First-principles data

## InBNP (No. 187)
PBE+D3 results
cell volume V: 72.18 Å³
number of atoms in the cell: 4

## CuPt-ordered In₂PAs (No. 160)
DFT (PBEsol) results
unit-cell volume (hexagonal axes): 321.5 Å³
number of formula units Z: 3

## C₂N₂S₄ (No. 14)
PET-MAD-S 1.6+D3(BJ) (machine-learned potential) results
cell volume V: 677.8 Å³
number of formula units Z: 4
volume per atom: 21.18 Å³

## La₂Fe₂CoPtB₄ (No. 21)
HSE06 hybrid DFT results
cell volume V (20 atoms): 279.3 Å³